Sr2NiPtIn4 (Amm2) was studied in r2SCAN, where its Fermi-level density of states g(E_F) in the presence of SOC equals 0.43 per eV per atom. KSbTe2 (R-3m) was studied in PBEsol, where its minimum optical phonon frequency ω_min at the Γ point (imaginary modes negative) equals 75.79 cm⁻¹.